Simulation summary

HSE06 + SOC gives valence-band holes in orthorhombic rubidium cadmium zirconium fluoride (RbCdZrF7) (space group Cmcm) (remark: The holes are so heavy that they may hop rather than move in bands, which the calculation assumes) a maximum PF/τ at room temperature of 5.2 ×10¹⁰ W/(m K² s), a maximum PF/τ at 600 K of 3.2 ×10¹⁰ W/(m K² s) and a maximum PF/τ at 900 K of 2.5 ×10¹⁰ W/(m K² s). HSE predicts that mobile electrons in hexagonal Pr(OH)3 has a maximum PF/τ at room temperature of 3.1 ×10¹⁰ W/(m K² s), a maximum PF/τ at 600 K of 8.3 ×10¹⁰ W/(m K² s) and a maximum PF/τ at 900 K of 14 ×10¹⁰ W/(m K² s). r2SCAN + SOC predicts that mobile electrons in tetragonal barium strontium bismuth sulfide (Ba2Sr2Bi2S) (space group I4/mmm) (remark: The undoped crystal's own electrons and holes change the coefficient by 10 μV/K or more up to 10¹⁸ per cm³ at 600 K and up to 10¹⁹ at 900 K, and the second set's often at heavier doping and lower temperature too. Those values hang on the gap, and on giving electrons and holes the same relaxation time. r2SCAN usually makes a gap too narrow) has a peak relaxation-time-normalized power factor at 600 K with S at least 100 μV K⁻¹ in absolute value of 6.9 ×10¹⁰ W/(m K² s) and a peak relaxation-time-normalized power factor at 900 K with S at least 100 μV K⁻¹ in absolute value of 15 ×10¹⁰ W/(m K² s). r2SCAN + SOC predicts that electrons in Sn2P2S6 (space group P21/c) has a maximum PF/τ at room temperature of 7.6 ×10¹⁰ W/(m K² s), a maximum PF/τ at 600 K of 18 ×10¹⁰ W/(m K² s) and a maximum PF/τ at 900 K of 28 ×10¹⁰ W/(m K² s). r2SCAN + SOC predicts that valence-band holes in tetragonal SrZnSbF (space group P4/nmm) (remark: The undoped crystal's own electrons and holes change the coefficient by 10 μV/K or more up to 10¹⁹ per cm³ at 300 K, up to 10²⁰ at 600 K and up to 10²⁰ at 900 K, and the second set's often at heavier doping and lower temperature too. Those values, of which some even have their sign reversed, hang on the gap, and on giving electrons and holes the same relaxation time. r2SCAN usually makes a gap too narrow. HSE06 gives these bands a gap of 0.35 eV) has a maximum PF/τ at room temperature of 13 ×10¹⁰ W/(m K² s), a maximum PF/τ at 600 K of 35 ×10¹⁰ W/(m K² s) and a maximum PF/τ at 900 K of 56 ×10¹⁰ W/(m K² s). r2SCAN + SOC predicts that electrons in ZnInAsTe (space group R3m) (remark: The undoped crystal's own electrons and holes change the coefficient by 10 μV/K or more up to 10¹⁸ per cm³ at 900 K, and the second set's often at heavier doping and lower temperature too. Those values hang on the gap, and on giving electrons and holes the same relaxation time. r2SCAN usually makes a gap too narrow. HSE06 gives these bands a gap of 0.81 eV) has a peak relaxation-time-normalized power factor at 900 K with S at least 100 μV K⁻¹ in absolute value of 4.7 ×10¹⁰ W/(m K² s). HSE06 + SOC predicts that mobile electrons in trigonal ordered Mg0.5Cd0.5S (space group P3m1) has a maximum PF/τ at room temperature of 1.9 ×10¹⁰ W/(m K² s), a maximum PF/τ at 600 K of 5.3 ×10¹⁰ W/(m K² s) and a maximum PF/τ at 900 K of 9.5 ×10¹⁰ W/(m K² s). HSE06 + SOC predicts that mobile electrons in monoclinic gallium aluminum antimonide (GaAl2Sb3) (space group Cc) has a maximum PF/τ at room temperature of 29 ×10¹⁰ W/(m K² s), a maximum PF/τ at 600 K of 71 ×10¹⁰ W/(m K² s) and a maximum PF/τ at 900 K of 120 ×10¹⁰ W/(m K² s). HSE06 + SOC predicts that valence-band holes in hexagonal beryllium fluoride (BeF2) (space group P6222) (remark: The holes are so heavy that they may hop rather than move in bands, which the calculation assumes) has a maximum PF/τ at room temperature of 20 ×10¹⁰ W/(m K² s), a maximum PF/τ at 600 K of 21 ×10¹⁰ W/(m K² s) and a maximum PF/τ at 900 K of 20 ×10¹⁰ W/(m K² s). r2SCAN + SOC predicts that mobile electrons in orthorhombic TaO2F (space group Imma) has a maximum PF/τ at room temperature of 14 ×10¹⁰ W/(m K² s), a maximum PF/τ at 600 K of 47 ×10¹⁰ W/(m K² s) and a maximum PF/τ at 900 K of 83 ×10¹⁰ W/(m K² s). HSE06 + SOC predicts that electrons in BaMgAsF (space group P4/nmm) has a peak relaxation-time-normalized power factor at 900 K with S at least 100 μV K⁻¹ in absolute value of 16 ×10¹⁰ W/(m K² s). HSE06 + SOC gives mobile electrons in defect chalcopyrite HgAl2Se4 (space group I-4) a peak relaxation-time-normalized power factor at 600 K with S at least 100 μV K⁻¹ in absolute value of 5.1 ×10¹⁰ W/(m K² s) and a peak relaxation-time-normalized power factor at 900 K with S at least 100 μV K⁻¹ in absolute value of 12 ×10¹⁰ W/(m K² s). r2SCAN + SOC predicts that mobile electrons in tetragonal barium gold selenide (BaAu2Se2) (space group I41/amd) has a maximum PF/τ at room temperature of 6.3 ×10¹⁰ W/(m K² s), a maximum PF/τ at 600 K of 17 ×10¹⁰ W/(m K² s) and a maximum PF/τ at 900 K of 32 ×10¹⁰ W/(m K² s). r2SCAN + SOC predicts that holes in NaSrAs (space group P-62m) has a peak relaxation-time-normalized power factor at room temperature with S at least 100 μV K⁻¹ in absolute value of 3.7 ×10¹⁰ W/(m K² s). HSE06 + SOC predicts that mobile electrons in tetragonal CuInGeSe4 (space group I-4) has a peak relaxation-time-normalized power factor at room temperature with S at least 100 μV K⁻¹ in absolute value of 1.7 ×10¹⁰ W/(m K² s), a peak relaxation-time-normalized power factor at 600 K with S at least 100 μV K⁻¹ in absolute value of 5.5 ×10¹⁰ W/(m K² s) and a peak relaxation-time-normalized power factor at 900 K with S at least 100 μV K⁻¹ in absolute value of 28 ×10¹⁰ W/(m K² s). HSE06 + SOC predicts that mobile electrons in orthorhombic LiScSiO4 (space group Pnma) has a maximum PF/τ at room temperature of 8.3 ×10¹⁰ W/(m K² s), a maximum PF/τ at 600 K of 22 ×10¹⁰ W/(m K² s) and a maximum PF/τ at 900 K of 29 ×10¹⁰ W/(m K² s). HSE06 + SOC gives valence-band holes in monoclinic C4H5LiO2 (space group C2/c) a maximum PF/τ at room temperature of 6.8 ×10¹⁰ W/(m K² s). HSE06 + SOC gives electrons in Sr3Te4O11 (space group P-1) a maximum PF/τ at room temperature of 7.3 ×10¹⁰ W/(m K² s), a maximum PF/τ at 600 K of 8.4 ×10¹⁰ W/(m K² s) and a maximum PF/τ at 900 K of 8.1 ×10¹⁰ W/(m K² s). r2SCAN + SOC gives valence-band holes in rhombohedral Ba2CuO2Br (space group R-3m) (remark: The holes are so heavy that they may hop rather than move in bands, which the calculation assumes) a maximum PF/τ at room temperature of 11 ×10¹⁰ W/(m K² s), a maximum PF/τ at 600 K of 13 ×10¹⁰ W/(m K² s) and a maximum PF/τ at 900 K of 12 ×10¹⁰ W/(m K² s). r2SCAN + SOC gives valence-band holes in monoclinic Cu2CdSiTeSe3 (space group Cm) (remark: The undoped crystal's own electrons and holes change the coefficient by 10 μV/K or more up to 10¹⁸ per cm³ at 600 K and up to 10¹⁹ at 900 K, and the second set's often at heavier doping and lower temperature too. Those values, of which some even have their sign reversed, hang on the gap, and on giving electrons and holes the same relaxation time. r2SCAN usually makes a gap too narrow. HSE06 gives these bands a gap of 1.28 eV) a peak relaxation-time-normalized power factor at room temperature with S at least 100 μV K⁻¹ in absolute value of 13 ×10¹⁰ W/(m K² s). HSE06 + SOC predicts that mobile electrons in monoclinic yttrium scandium tungsten nitride (YScW2N6) (space group C2/c) has a maximum PF/τ at room temperature of 8.3 ×10¹⁰ W/(m K² s), a maximum PF/τ at 600 K of 17 ×10¹⁰ W/(m K² s) and a maximum PF/τ at 900 K of 23 ×10¹⁰ W/(m K² s). r2SCAN + SOC gives mobile electrons in rhombohedral Te4O9 (space group R-3) a maximum PF/τ at room temperature of 4.7 ×10¹⁰ W/(m K² s), a maximum PF/τ at 600 K of 12 ×10¹⁰ W/(m K² s) and a maximum PF/τ at 900 K of 17 ×10¹⁰ W/(m K² s). HSE06 + SOC gives mobile electrons in monoclinic calcium indium niobium oxide (CaInNbO5) (space group C2/c) a maximum PF/τ at room temperature of 3.7 ×10¹⁰ W/(m K² s), a maximum PF/τ at 600 K of 12 ×10¹⁰ W/(m K² s) and a maximum PF/τ at 900 K of 22 ×10¹⁰ W/(m K² s). HSE06 + SOC gives valence-band holes in orthorhombic lanthanum scandium sulfide (LaScS3) (space group Pnma) a maximum PF/τ at room temperature of 5.5 ×10¹⁰ W/(m K² s), a maximum PF/τ at 600 K of 17 ×10¹⁰ W/(m K² s) and a maximum PF/τ at 900 K of 29 ×10¹⁰ W/(m K² s).